Simulation summary

compound & symmetry & method & remark & magnetic moment [μB/formula unit] \\
\hline
WMoSe$_4$ & Pm, monoclinic & HSE06+D3 & - & 0.00 \\
VWNb$_2$S$_8$ & Cmmm & GGA-PBEsol & another spin order may be lower & 0.63 \\
VSnSe2Te2 & P2/m & MGGAC & not the ground state & 1.62 \\
Fe2Al & P-3m1 & HSE06 & - & 5.08 \\
TiV$_3$Ru$_8$SnGe$_3$ & Pm-3m, cubic & r²SCAN & - & 3.06 \\
CrAlS$_3$ & Cmc2$_1$, orthorhombic & optPBE-vdW & - & 3.0 \\
Cr$_2$TaNbF$_{12}$ & I4/mmm, tetragonal & LDA & another spin order may be lower & 4.53 \\
Ra$_2$PbO$_4$ & Pnma, orthorhombic & r²SCAN & - & 0.00 \\
VReS2Se2 & P3m1 & GGA-PBEsol & - & 0.00 \\
RuFe$_3$Pb$_4$ & R3, rhombohedral & TPSS & another spin order may be lower & 7.34 \\
NbV$_2$Ga$_3$ & Cmmm, orthorhombic & r²SCAN & - & 0.00 \\
BiInO$_3$ & R3c, rhombohedral & r²SCAN & - & 0.00 \\
BaNd$_2$FeO$_5$ & I4/mcm, tetragonal & r2SCAN+U & 4f moments left out & 0.00 \\
Cs$_2$BaSiO$_4$ & P2$_1$/m, monoclinic & r²SCAN & - & 0.00 \\
cubic GaV$_4$Se$_8$ & - & r²SCAN & - & 5.00 \\
HeAs$_2$Se$_3$ & Pmn2$_1$, orthorhombic & r2SCAN+rVV10 & - & 0.00 \\